When Au2ZnAl (Cm) is calculated with DFT (r2SCAN), the imaginary dielectric function ε_2 (interband only) at 0.5 eV is 40, the imaginary dielectric function ε_2 (interband only) at 0.75 eV is 53, the imaginary dielectric function ε_2 (interband only) at 1 eV is 39, the imaginary dielectric function ε_2 (interband only) at 1.25 eV is 39, the imaginary dielectric function ε_2 (interband only) at 1.5 eV is 39 and the imaginary dielectric function ε_2 (interband only) at 2 eV is 16.

We ran DFT (r2SCAN) on Y₅RhGa₂ (No. 55) and found that its imaginary dielectric function ε_2 (interband only) at 0.5 eV is 65, its imaginary dielectric function ε_2 (interband only) at 0.75 eV is 36, its imaginary dielectric function ε_2 (interband only) at 1 eV is 33, its imaginary dielectric function ε_2 (interband only) at 1.25 eV is 28, its imaginary dielectric function ε_2 (interband only) at 1.5 eV is 22 and its imaginary dielectric function ε_2 (interband only) at 2 eV is 18.

We ran r2SCAN+rVV10 on Ba₂MnS₄ (No. 139) and found that its imaginary dielectric function ε_2 (interband only) at 0.5 eV is 5.8, its imaginary dielectric function ε_2 (interband only) at 0.75 eV is 4.5, its imaginary dielectric function ε_2 (interband only) at 1 eV is 3.9, its imaginary dielectric function ε_2 (interband only) at 1.25 eV is 4.7, its imaginary dielectric function ε_2 (interband only) at 1.5 eV is 4.4 and its imaginary dielectric function ε_2 (interband only) at 2 eV is 4.5.

When Ca₂Zn₃Ga₅ (No. 115) is calculated with DFT (r2SCAN), the imaginary dielectric function ε_2 (interband only) at 0.5 eV is 32, the imaginary dielectric function ε_2 (interband only) at 0.75 eV is 26, the imaginary dielectric function ε_2 (interband only) at 1 eV is 28, the imaginary dielectric function ε_2 (interband only) at 1.25 eV is 23, the imaginary dielectric function ε_2 (interband only) at 1.5 eV is 16 and the imaginary dielectric function ε_2 (interband only) at 2 eV is 32.

We ran r2SCAN+rVV10 on AuGeTe₃ (No. 12) and found that its imaginary dielectric function ε_2 (interband only) at 3 eV is 8.8 and its imaginary dielectric function ε_2 (interband only) at 5 eV is 9.0.

When YRhAl11 (C2/m) is calculated with DFT (r2SCAN), the imaginary dielectric function ε_2 (interband only) at 0.5 eV is 159, the imaginary dielectric function ε_2 (interband only) at 0.75 eV is 105, the imaginary dielectric function ε_2 (interband only) at 1 eV is 68, the imaginary dielectric function ε_2 (interband only) at 1.25 eV is 56, the imaginary dielectric function ε_2 (interband only) at 1.5 eV is 44 and the imaginary dielectric function ε_2 (interband only) at 2 eV is 28.

We ran DFT (r2SCAN) on Fe3SnGe2 (P6/mmm) and found that its imaginary dielectric function ε_2 (interband only) at 0.5 eV is 71, its imaginary dielectric function ε_2 (interband only) at 0.75 eV is 52, its imaginary dielectric function ε_2 (interband only) at 1 eV is 34, its imaginary dielectric function ε_2 (interband only) at 1.25 eV is 33, its imaginary dielectric function ε_2 (interband only) at 1.5 eV is 27 and its imaginary dielectric function ε_2 (interband only) at 2 eV is 18.

When YZr5Al3 (P63/mcm) is calculated with DFT (r2SCAN), the imaginary dielectric function ε_2 (interband only) at 0.5 eV is 40, the imaginary dielectric function ε_2 (interband only) at 0.75 eV is 19, the imaginary dielectric function ε_2 (interband only) at 1 eV is 21, the imaginary dielectric function ε_2 (interband only) at 1.25 eV is 27, the imaginary dielectric function ε_2 (interband only) at 1.5 eV is 24 and the imaginary dielectric function ε_2 (interband only) at 2 eV is 19.

We ran DFT (r2SCAN) on Sc6Co7Al16 (Fm-3m) and found that its imaginary dielectric function ε_2 (interband only) at 3 eV is 13 and its imaginary dielectric function ε_2 (interband only) at 5 eV is 12.

We ran DFT (r2SCAN) on SrMg₅In₆ (No. 65) and found that its imaginary dielectric function ε_2 (interband only) at 0.5 eV is 149, its imaginary dielectric function ε_2 (interband only) at 0.75 eV is 70, its imaginary dielectric function ε_2 (interband only) at 1 eV is 49, its imaginary dielectric function ε_2 (interband only) at 1.25 eV is 37, its imaginary dielectric function ε_2 (interband only) at 1.5 eV is 24 and its imaginary dielectric function ε_2 (interband only) at 2 eV is 15.

We ran r2SCAN+rVV10 on Sb₂Po₂S (No. 166) and found that its imaginary dielectric function ε_2 (interband only) at 0.5 eV is 5.0, its imaginary dielectric function ε_2 (interband only) at 0.75 eV is 9.2, its imaginary dielectric function ε_2 (interband only) at 1 eV is 18, its imaginary dielectric function ε_2 (interband only) at 1.25 eV is 30, its imaginary dielectric function ε_2 (interband only) at 1.5 eV is 47 and its imaginary dielectric function ε_2 (interband only) at 2 eV is 49.

We ran r2SCAN+rVV10 on Ba₂AlS₄ (No. 11) and found that its imaginary dielectric function ε_2 (interband only) at 3 eV is 0.09 and its imaginary dielectric function ε_2 (interband only) at 5 eV is 3.6.

We ran DFT (r2SCAN) on ScNi₃ (No. 194) and found that its imaginary dielectric function ε_2 (interband only) at 3 eV is 14 and its imaginary dielectric function ε_2 (interband only) at 5 eV is 7.7.

When Sr₃Pt₄In₂ (No. 12) is calculated with DFT (r2SCAN), the imaginary dielectric function ε_2 (interband only) at 0.5 eV is 80, the imaginary dielectric function ε_2 (interband only) at 0.75 eV is 47, the imaginary dielectric function ε_2 (interband only) at 1 eV is 30, the imaginary dielectric function ε_2 (interband only) at 1.25 eV is 16, the imaginary dielectric function ε_2 (interband only) at 1.5 eV is 12 and the imaginary dielectric function ε_2 (interband only) at 2 eV is 8.8.

When SrCaCu (Cmcm) is calculated with DFT (r2SCAN), the imaginary dielectric function ε_2 (interband only) at 0.5 eV is 68, the imaginary dielectric function ε_2 (interband only) at 0.75 eV is 31, the imaginary dielectric function ε_2 (interband only) at 1 eV is 21, the imaginary dielectric function ε_2 (interband only) at 1.25 eV is 15, the imaginary dielectric function ε_2 (interband only) at 1.5 eV is 12 and the imaginary dielectric function ε_2 (interband only) at 2 eV is 6.5.

When Cs₃Ag₂SrBr₉ (No. 164) is calculated with r2SCAN+rVV10, the imaginary dielectric function ε_2 (interband only) at 3 eV is 0.05 and the imaginary dielectric function ε_2 (interband only) at 5 eV is 0.54.

When Ba₃Ga₂Ge₃ (No. 63) is calculated with DFT (r2SCAN), the imaginary dielectric function ε_2 (interband only) at 0.5 eV is 24, the imaginary dielectric function ε_2 (interband only) at 0.75 eV is 16, the imaginary dielectric function ε_2 (interband only) at 1 eV is 13, the imaginary dielectric function ε_2 (interband only) at 1.25 eV is 15, the imaginary dielectric function ε_2 (interband only) at 1.5 eV is 16 and the imaginary dielectric function ε_2 (interband only) at 2 eV is 17.

We ran DFT (r2SCAN) on Zr₅ZnAl₄ (No. 123) and found that its imaginary dielectric function ε_2 (interband only) at 3 eV is 15 and its imaginary dielectric function ε_2 (interband only) at 5 eV is 9.3.

When Sr₂Zn₄In₃Ge (No. 115) is calculated with DFT (r2SCAN), the imaginary dielectric function ε_2 (interband only) at 3 eV is 17 and the imaginary dielectric function ε_2 (interband only) at 5 eV is 4.5.

When LaMgSiH (No. 129) is calculated with DFT (r2SCAN), the imaginary dielectric function ε_2 (interband only) at 0.5 eV is 3.9, the imaginary dielectric function ε_2 (interband only) at 0.75 eV is 8.4, the imaginary dielectric function ε_2 (interband only) at 1 eV is 17, the imaginary dielectric function ε_2 (interband only) at 1.25 eV is 20, the imaginary dielectric function ε_2 (interband only) at 1.5 eV is 18 and the imaginary dielectric function ε_2 (interband only) at 2 eV is 23.

When Zr₂NiN (No. 63) is calculated with DFT (r2SCAN), the imaginary dielectric function ε_2 (interband only) at 0.5 eV is 36, the imaginary dielectric function ε_2 (interband only) at 0.75 eV is 37, the imaginary dielectric function ε_2 (interband only) at 1 eV is 26, the imaginary dielectric function ε_2 (interband only) at 1.25 eV is 25, the imaginary dielectric function ε_2 (interband only) at 1.5 eV is 19 and the imaginary dielectric function ε_2 (interband only) at 2 eV is 15.

We ran DFT (r2SCAN) on La2Cu3Si5 (Ibam) and found that its imaginary dielectric function ε_2 (interband only) at 0.5 eV is 59, its imaginary dielectric function ε_2 (interband only) at 0.75 eV is 48, its imaginary dielectric function ε_2 (interband only) at 1 eV is 37, its imaginary dielectric function ε_2 (interband only) at 1.25 eV is 33, its imaginary dielectric function ε_2 (interband only) at 1.5 eV is 29 and its imaginary dielectric function ε_2 (interband only) at 2 eV is 24.

We ran DFT (r2SCAN) on CaAg₂Au₁₀ (No. 69) and found that its imaginary dielectric function ε_2 (interband only) at 0.5 eV is 114, its imaginary dielectric function ε_2 (interband only) at 0.75 eV is 63, its imaginary dielectric function ε_2 (interband only) at 1 eV is 42, its imaginary dielectric function ε_2 (interband only) at 1.25 eV is 23, its imaginary dielectric function ε_2 (interband only) at 1.5 eV is 15 and its imaginary dielectric function ε_2 (interband only) at 2 eV is 7.6.

When ZrSnTe (No. 139) is calculated with DFT (r2SCAN), the imaginary dielectric function ε_2 (interband only) at 3 eV is 20 and the imaginary dielectric function ε_2 (interband only) at 5 eV is 11.